DFT results

Task: estimate the r2SCAN meta-GGA result for Mg2PdAu6 in C2/m.
Answer: DOS at EF with SOC 0.30 per eV per atom

Q: What does r²SCAN+rVV10 give for SrRuSb2 in P4/nmm?
A: The DOS at EF with SOC is 0.43 per eV per atom.

Q: What does r²SCAN+rVV10 give for BiMgAuTe3 in P21/m?
A: The DOS at EF with SOC is 0.30 per eV per atom.

Q: What does r2SCAN meta-GGA give for Hf2Nb4In3C3 in C2/c?
A: The DOS at EF with SOC is 0.32 per eV per atom.

Task: estimate the r2SCAN meta-GGA result for Sr2ZnPtO6 in C2/m.
Answer: DOS at EF with SOC 0.26 per eV per atom

Task: estimate the r2SCAN meta-GGA result for Li6Ir2Ge in R-3m.
Answer: DOS at EF with SOC 0.35 per eV per atom

Q: What does r2SCAN meta-GGA give for Pd3CuAu2 in Cmmm?
A: The DOS at EF with SOC is 0.51 per eV per atom.

Q: What does r2SCAN meta-GGA give for SrCu6Sb4 in P-6?
A: The DOS at EF with SOC is 0.38 per eV per atom.

Task: estimate the r2SCAN meta-GGA result for Lu3BiSe2 in P-3m1.
Answer: DOS at EF with SOC 0.36 per eV per atom

Q: What does r2SCAN meta-GGA give for PdAgAu4 in C2/m?
A: The DOS at EF with SOC is 0.27 per eV per atom.

Task: estimate the r2SCAN meta-GGA result for Sc6IrAl5 in Cmmm.
Answer: DOS at EF with SOC 0.31 per eV per atom and SOC-corrected cohesive energy 4.61 eV/atom

Task: estimate the r2SCAN meta-GGA result for Pt2SnGe2 in C2/m.
Answer: DOS at EF with SOC 0.37 per eV per atom